HSE06 with spin–orbit coupling run on SrGa2(P2O7)2 (space group No. 2), n-type conduction finished: thermopower at 600 K for a doping level of 1e+18 cm⁻³ = -494 uV/K, thermopower at 600 K for a doping level of 1e+19 cm⁻³ = -299 uV/K, thermopower at 600 K for a doping level of 1e+20 cm⁻³ = -125 uV/K
r²SCAN with spin–orbit coupling run on β′-Mg9Si5, p-type conduction (remark: The undoped crystal's own electrons and holes change the coefficient by 10 μV/K or more up to 10¹⁹ per cm³ at 300 K, up to 10¹⁹ at 600 K and up to 10²⁰ at 900 K, and the second set's often at heavier doping and lower temperature too. Those values, of which some even have their sign reversed, hang on the gap, and on giving electrons and holes the same relaxation time. r2SCAN usually makes a gap too narrow. HSE06 gives these bands a gap of 0.17 eV) finished: thermopower at 600 K for a doping level of 1e+18 cm⁻³ = -34 uV/K, thermopower at 600 K for a doping level of 1e+19 cm⁻³ = 30 uV/K, thermopower at 600 K for a doping level of 1e+20 cm⁻³ = 142 uV/K, thermopower at 600 K for a doping level of 1e+21 cm⁻³ = 80 uV/K
HSE06 with spin–orbit coupling run on Ba3Ag2S4 (space group No. 12), p-type conduction finished: thermopower at 600 K for a doping level of 1e+18 cm⁻³ = 694 uV/K, thermopower at 600 K for a doping level of 1e+19 cm⁻³ = 496 uV/K, thermopower at 600 K for a doping level of 1e+20 cm⁻³ = 302 uV/K, thermopower at 600 K for a doping level of 1e+21 cm⁻³ = 135 uV/K
r²SCAN with spin–orbit coupling run on SiAsSe (space group No. 52), n-type conduction finished: thermopower at 600 K for a doping level of 1e+18 cm⁻³ = -720 uV/K, thermopower at 600 K for a doping level of 1e+19 cm⁻³ = -522 uV/K, thermopower at 600 K for a doping level of 1e+20 cm⁻³ = -325 uV/K, thermopower at 600 K for a doping level of 1e+21 cm⁻³ = -133 uV/K
HSE06 with spin–orbit coupling run on Zr2Ni2GaSb (space group No. 122), n-type conduction finished: thermopower at 600 K for a doping level of 1e+18 cm⁻³ = -593 uV/K, thermopower at 600 K for a doping level of 1e+19 cm⁻³ = -425 uV/K, thermopower at 600 K for a doping level of 1e+20 cm⁻³ = -234 uV/K, thermopower at 600 K for a doping level of 1e+21 cm⁻³ = -77 uV/K
HSE06 with spin–orbit coupling run on Ca2RhTaO6 (space group P21/c), holes finished: thermopower at 600 K for a doping level of 1e+18 cm⁻³ = 804 uV/K, thermopower at 600 K for a doping level of 1e+19 cm⁻³ = 606 uV/K, thermopower at 600 K for a doping level of 1e+20 cm⁻³ = 408 uV/K, thermopower at 600 K for a doping level of 1e+21 cm⁻³ = 215 uV/K
r²SCAN with spin–orbit coupling run on Y2CF2 (space group No. 164), n-type conduction finished: thermopower at 600 K for a doping level of 1e+18 cm⁻³ = -633 uV/K, thermopower at 600 K for a doping level of 1e+19 cm⁻³ = -435 uV/K, thermopower at 600 K for a doping level of 1e+20 cm⁻³ = -242 uV/K, thermopower at 600 K for a doping level of 1e+21 cm⁻³ = -88 uV/K
r²SCAN with spin–orbit coupling run on Hg4ZnTe5 (space group R3m), holes (remark: The undoped crystal's own electrons and holes change the coefficient by 10 μV/K or more up to 10¹⁹ per cm³ at 300 K, up to 10¹⁹ at 600 K and up to 10²⁰ at 900 K, and the second set's often at heavier doping and lower temperature too. Those values, of which some even have their sign reversed, hang on the overlap, and on giving electrons and holes the same relaxation time. r2SCAN can close a real gap) finished: thermopower at 600 K for a doping level of 1e+18 cm⁻³ = -53 uV/K, thermopower at 600 K for a doping level of 1e+19 cm⁻³ = 41 uV/K, thermopower at 600 K for a doping level of 1e+20 cm⁻³ = 128 uV/K, thermopower at 600 K for a doping level of 1e+21 cm⁻³ = 51 uV/K
HSE06 with spin–orbit coupling run on YScO3 (space group P63cm), holes finished: thermopower at 600 K for a doping level of 1e+18 cm⁻³ = 764 uV/K, thermopower at 600 K for a doping level of 1e+19 cm⁻³ = 566 uV/K, thermopower at 600 K for a doping level of 1e+20 cm⁻³ = 370 uV/K, thermopower at 600 K for a doping level of 1e+21 cm⁻³ = 187 uV/K
r²SCAN with spin–orbit coupling run on BaYCuSeS2 (space group No. 63), p-type conduction finished: thermopower at 600 K for a doping level of 1e+18 cm⁻³ = 640 uV/K, thermopower at 600 K for a doping level of 1e+19 cm⁻³ = 443 uV/K, thermopower at 600 K for a doping level of 1e+20 cm⁻³ = 257 uV/K, thermopower at 600 K for a doping level of 1e+21 cm⁻³ = 104 uV/K
HSE06 with spin–orbit coupling run on BaCl2·2H2O (space group P21/c), electrons finished: thermopower at 600 K for a doping level of 1e+18 cm⁻³ = -467 uV/K, thermopower at 600 K for a doping level of 1e+19 cm⁻³ = -272 uV/K, thermopower at 600 K for a doping level of 1e+20 cm⁻³ = -105 uV/K
r²SCAN with spin–orbit coupling run on TiTeSe4 (space group No. 74), n-type conduction (remark: The undoped crystal's own electrons and holes change the coefficient by 10 μV/K or more up to 10¹⁸ per cm³ at 300 K, up to 10²⁰ at 600 K and up to 10²⁰ at 900 K, and the second set's often at heavier doping and lower temperature too. Those values, of which some even have their sign reversed, hang on the gap, and on giving electrons and holes the same relaxation time. r2SCAN usually makes a gap too narrow. HSE06 gives these bands a gap of 0.45 eV) finished: thermopower at 600 K for a doping level of 1e+18 cm⁻³ = 73 uV/K, thermopower at 600 K for a doping level of 1e+19 cm⁻³ = -113 uV/K, thermopower at 600 K for a doping level of 1e+20 cm⁻³ = -277 uV/K, thermopower at 600 K for a doping level of 1e+21 cm⁻³ = -136 uV/K
HSE06 with spin–orbit coupling run on Be2SnGeAs4 (space group I-4), holes finished: thermopower at 600 K for a doping level of 1e+18 cm⁻³ = 520 uV/K, thermopower at 600 K for a doping level of 1e+19 cm⁻³ = 329 uV/K, thermopower at 600 K for a doping level of 1e+20 cm⁻³ = 166 uV/K, thermopower at 600 K for a doping level of 1e+21 cm⁻³ = 64 uV/K
HSE06 with spin–orbit coupling run on Cd(OH)2 (space group Cm), electrons finished: thermopower at 600 K for a doping level of 1e+18 cm⁻³ = -446 uV/K, thermopower at 600 K for a doping level of 1e+19 cm⁻³ = -252 uV/K, thermopower at 600 K for a doping level of 1e+20 cm⁻³ = -92 uV/K
r²SCAN with spin–orbit coupling run on In3AsP2 (space group Cc), electrons finished: thermopower at 600 K for a doping level of 1e+18 cm⁻³ = -234 uV/K, thermopower at 600 K for a doping level of 1e+19 cm⁻³ = -90 uV/K
HSE06 with spin–orbit coupling run on Ba2Pd(PO4)2 (space group No. 12), p-type conduction finished: thermopower at 600 K for a doping level of 1e+18 cm⁻³ = 781 uV/K, thermopower at 600 K for a doping level of 1e+19 cm⁻³ = 582 uV/K, thermopower at 600 K for a doping level of 1e+20 cm⁻³ = 383 uV/K, thermopower at 600 K for a doping level of 1e+21 cm⁻³ = 178 uV/K
HSE06 with spin–orbit coupling run on AgZn2GaSe4 (space group Pm), electrons finished: thermopower at 600 K for a doping level of 1e+18 cm⁻³ = -327 uV/K, thermopower at 600 K for a doping level of 1e+19 cm⁻³ = -151 uV/K, thermopower at 600 K for a doping level of 1e+20 cm⁻³ = -51 uV/K
r²SCAN with spin–orbit coupling run on Sr2PtHfO6 (space group C2/m), electrons finished: thermopower at 600 K for a doping level of 1e+18 cm⁻³ = -686 uV/K, thermopower at 600 K for a doping level of 1e+19 cm⁻³ = -488 uV/K, thermopower at 600 K for a doping level of 1e+20 cm⁻³ = -292 uV/K, thermopower at 600 K for a doping level of 1e+21 cm⁻³ = -116 uV/K
r²SCAN with spin–orbit coupling run on La3Ga5SnO14 (space group P321), holes finished: thermopower at 600 K for a doping level of 1e+18 cm⁻³ = 807 uV/K, thermopower at 600 K for a doping level of 1e+19 cm⁻³ = 608 uV/K, thermopower at 600 K for a doping level of 1e+20 cm⁻³ = 410 uV/K, thermopower at 600 K for a doping level of 1e+21 cm⁻³ = 214 uV/K
r²SCAN with spin–orbit coupling run on TlSmSe2 (space group No. 166), p-type conduction finished: thermopower at 600 K for a doping level of 1e+18 cm⁻³ = 426 uV/K, thermopower at 600 K for a doping level of 1e+19 cm⁻³ = 235 uV/K, thermopower at 600 K for a doping level of 1e+20 cm⁻³ = 88 uV/K
HSE06 with spin–orbit coupling run on W3Te2Se4 (space group No. 187), p-type conduction finished: thermopower at 600 K for a doping level of 1e+18 cm⁻³ = 494 uV/K, thermopower at 600 K for a doping level of 1e+19 cm⁻³ = 302 uV/K, thermopower at 600 K for a doping level of 1e+20 cm⁻³ = 118 uV/K, thermopower at 600 K for a doping level of 1e+21 cm⁻³ = 81 uV/K
HSE run on NdRuAsO (space group No. 129), n-type conduction finished: thermopower at 600 K for a doping level of 1e+18 cm⁻³ = 2 uV/K, thermopower at 600 K for a doping level of 1e+19 cm⁻³ = 3 uV/K, thermopower at 600 K for a doping level of 1e+20 cm⁻³ = 3 uV/K, thermopower at 600 K for a doping level of 1e+21 cm⁻³ = 5 uV/K
r²SCAN with spin–orbit coupling run on CaV2O6 (calcium metavanadate) (space group No. 12), n-type conduction (remark: The electrons are so heavy that they may hop rather than move in bands, which the calculation assumes) finished: thermopower at 600 K for a doping level of 1e+18 cm⁻³ = -884 uV/K, thermopower at 600 K for a doping level of 1e+19 cm⁻³ = -686 uV/K, thermopower at 600 K for a doping level of 1e+20 cm⁻³ = -487 uV/K, thermopower at 600 K for a doping level of 1e+21 cm⁻³ = -288 uV/K
HSE06 with spin–orbit coupling run on Ba2HfS4 (space group No. 139), n-type conduction finished: thermopower at 600 K for a doping level of 1e+18 cm⁻³ = -508 uV/K, thermopower at 600 K for a doping level of 1e+19 cm⁻³ = -310 uV/K, thermopower at 600 K for a doping level of 1e+20 cm⁻³ = -117 uV/K